DFT results

Q: What does r²SCAN with HSE06 band edges give for the point defect N_{O} in monoclinic Sr4Cu2O7 [P2_1/c, #14] (Wyckoff position 2a (0, 0, 0))?
A: The unpaired electrons (charge +2) is 1, the unpaired electrons (charge +1) is 0.00 and the unpaired electrons (charge 0) is 1.

Q: What does r²SCAN with HSE06 band edges give for the point defect V_{In} in trigonal In2TeO6 [P321, #150] (Wyckoff position 3f (0.71, 0, 0.5))?
A: The unpaired electrons (charge -2) is 1 and the unpaired electrons (charge -3) is 0.00.